Computed values

Crystal; Symmetry; Functional; Interfacial adhesion work W_adh with Mg(0001) at the r²SCAN+rVV10 level [J/m²]; Wetting ratio with the magnesium (0001) surface calculated using r2SCAN with the rVV10 van der Waals correction
In3Lu3Pd2; P-62m; r²SCAN+rVV10; 1.87; 1.321